First-principles data

formula, space group, case, method, remark, result
Au2In3Sb2, Fmm2, -, PBEsol, -, density of states within about 0.2 eV of the Fermi energy 0.431 states/eV per atom
Cu4ZnCdSn2S8, C2, "biaxial ε∥ = -2%, (001) plane", r²SCAN, -, theoretical minimum direct band gap 0.414 eV
rock-salt NbN (100)/zinc-blende BN (100) interface, -, -, r2SCAN+rVV10, -, d_min (film–substrate) 1.48 Å; interface dipole barrier -1.74 eV
Cr5Ge3, I4/mcm, -, r²SCAN, -, occupation n_3d per Cr atom 5.0; centre of gravity of the occupied Cr 3d states with respect to the Fermi energy -2.38 eV; occupation n_4s per Ge atom 1.4; centre of gravity of the occupied Ge 4s states with respect to the Fermi energy -9.45 eV; occupation n_4p per Ge atom 3.1; centre of gravity of the occupied Ge 4p states with respect to the Fermi energy -3.88 eV
BaLaCu2Si2, P-3m1, -, r²SCAN, -, reflectance trough wavelength 500 nm; reflectivity at the dip wavelength 26 %
Zn3Se2Te, Imm2, -, r²SCAN, -, theoretical minimum direct band gap 1.575 eV
IrMoO6, P21/c, (001) surface, r²SCAN, -, γ_surf 0.41 J/m^2
SrAgAl2, Cmcm, -, r²SCAN, -, N(EF) 0.38 per eV per atom
Os(0001) on Pb-ended PbTiO3(100) (tetragonal perovskite structure), -, -, r2SCAN+rVV10, -, interfacial separation 2.26 Å
Mn3Co4As, I4/mmm, -, PBEsol, -, intrinsic resistivity at 300 K 26.0 μΩ cm
ThSnNSeI, Pmmn, temperature: 300, Boltzmann equation in r2SCAN+rVV10, -, "Tr(κL)/3 at room temperature from DFT (r2SCAN) and the Boltzmann transport equation 3.33 W/m-K; worst-direction phonon thermal conductivity kph at room temperature (Boltzmann transport, r2SCAN) 0.28 W/m-K; ratio of κL in the most conductive direction to that in the least conductive at room temperature (Boltzmann transport, r²SCAN) 18.00; average phonon broadening relative to mode frequency at room temperature from the BTE with the r2SCAN functional 2.91 %; proportion of κL due to wave-like phonon tunnelling at room temperature (Boltzmann equation, r2SCAN) 3.41 %"
RbSrNpCl6, P-31c, -, r2SCAN+U, -, local magnetic moment on Np 3.70 μ_B
KAu3In4, P4/mmm, -, r²SCAN, -, DOS(EF) (with SOC) 0.40 per eV per atom
AgGeBO4, I-4, -, r²SCAN, -, maximum Pockels coefficient r_max 1.33 pm/V; largest EO figure of merit n³r 8.19 pm/V; largest n³r divided by the dielectric constant along the field 1.10 pm/V
Tl2PbCr2O8, R-3m, holes, HSE06 with spin–orbit coupling, -, Seebeck coefficient at 600 K and a carrier concentration of 1e+18 cm⁻³ 775 μV/K; Seebeck coefficient at 600 K and a carrier concentration of 1e+19 cm⁻³ 577 μV/K; Seebeck coefficient at 600 K and a carrier concentration of 1e+20 cm⁻³ 379 μV/K; Seebeck coefficient at 600 K and a carrier concentration of 1e+21 cm⁻³ 182 μV/K
Zr10RhSb5, I422, -, r²SCAN, -, Vzz at the Rh nucleus 7.12 ×10²¹ V/m²; Rh quadrupolar asymmetry parameter ηQ 0.00
PrCoSn2, P21/m, (001) surface, r²SCAN, -, vacuum work function 4.58 eV
La4Bi2PN2, C2/m, -, r2SCAN+rVV10, -, interband part of Im ε(ω) at a photon energy of 0.5 eV 3.6; interband part of Im ε(ω) at a photon energy of 0.75 eV 4.4; interband part of Im ε(ω) at a photon energy of 1 eV 4.1; interband part of Im ε(ω) at a photon energy of 1.25 eV 4.7; interband part of Im ε(ω) at a photon energy of 1.5 eV 4.0; interband part of Im ε(ω) at a photon energy of 2 eV 4.2
Mg4SSe2Te, P-4m2, +1.6% axial strain in the [110] direction, PET-OMat-S (machine-learned potential), -, E_strain 0.691 meV atom⁻¹; uniaxial stress (tension positive) 0.470 GPa
CuSc5S8, F-43m, electrons, HSE06 with spin–orbit coupling, -, Seebeck coefficient at room temperature and a carrier concentration of 1e+18 cm⁻³ -529 μV/K; Seebeck coefficient at room temperature and a carrier concentration of 1e+19 cm⁻³ -334 μV/K; Seebeck coefficient at room temperature and a carrier concentration of 1e+20 cm⁻³ -162 μV/K; Seebeck coefficient at room temperature and a carrier concentration of 1e+21 cm⁻³ -47 μV/K
CaPb3Ga4O10, P1, -, MACE-MPA-0+D3(BJ) (machine-learned potential), -, VRH shear modulus G 42.88 GPa; Young's modulus E in the Hill approximation 114.5 GPa; Γ-point frequency of the computational cell's topmost phonon branch 695.1 cm⁻¹; alloy formation enthalpy from the Ima2 parent compounds Ca2Ga2O5 and Pb2Ga2O5 3.170 meV atom⁻¹; Voigt-Reuss-Hill Poisson ratio ν_VRH 0.335; longitudinal wave speed cL in a polycrystal 4.807 km/s
ZrFe, Cmcm, -, r²SCAN, -, magnetization M 0.00 μ_B/atom
Y6Mg23Bi, Fm-3m, -, r²SCAN, -, modulus of rigidity 20.7 GPa; modulus of elasticity 53.7 GPa; Poisson ratio 0.30; calculated density 2.91 g/cm3; hydrostatic bulk modulus 44.1 GPa; universal anisotropy index (5G_V/GR + KV/KR − 6) 2.2
LaMoN3, C2/c, -, r²SCAN, -, energy offset between the first and second valence bands 0.00 eV
GeSnS2Se2, Cm, lattice parameters set to ZrSnS2Se2 values, HSE06+D3(BJ), -, theoretical minimum direct band gap 1.211 eV
BiMgInCl6, P-31c, -, r2SCAN+rVV10, -, atomic volume 29.6 Å³ per atom
AuGaO2, R-3m, under 5 GPa pressure, PBEsol, -, theoretical electronic band gap 0.00 eV
IrAsP, P21/c, -, r²SCAN, -, static relative permittivity 22.1
GdCu6O8Cl, Fm-3m, "temperature: 300, mass of: Cl, mass: 1.0", "Boltzmann equation in r2SCAN+U, with Cl's mass set to 1", "without scattering by electrons or spins; metallic, and in good metals electrons carry most of the heat; the lattice part leaves out scattering by electrons, so may be too high", "average lattice thermal conductivity at room temperature (BTE, r2SCAN+U) with the atomic mass of one element changed 11.22 W/m-K; lattice thermal conductivity along the most conductive direction at room temperature from the Boltzmann transport equation (r2SCAN+U, atomic mass of one element changed) 11.22 W/m-K; smallest principal value of the lattice thermal conductivity tensor at room temperature from the Boltzmann transport equation with r²SCAN+U and a modified mass for one element 11.22 W/m-K; ratio of highest to lowest directional lattice thermal conductivity at room temperature from the Boltzmann transport equation with r2SCAN+U and a modified atomic mass for one element 1.00; r2SCAN+U BTE mean phonon thermal conductivity κph at room temperature with no isotope disorder and the mass of one element substituted 11.36 W/m-K; κL along a at room temperature (r2SCAN+U BTE, one element's mass changed) 11.22 W/m-K"
Ba3FeIr2O9, P63/mmc, -, r2SCAN+U, -, DOS(EF) (with SOC) 0.32 per eV per atom
1L-YOI/1L-In2Se3-oct, -, -, HSE06 with r2SCAN's spin-orbit shift, -, theoretical band gap of In2Se3-oct 1.50 eV; theoretical band gap of YOI 4.44 eV
Tl3Bi2SbTe6, C2/m, -, r2SCAN+rVV10 shifted to the HSE06 gap, -, theoretical absorption threshold measured from the band-gap energy 0.44 eV; photon energy hν at the 10 per micron onset of direct absorption 1.36 eV; absorption coefficient at 589 nm from direct transitions 95 per μm; photovoltaic efficiency limit of a 0.5 μm film from direct optical transitions 12.2 %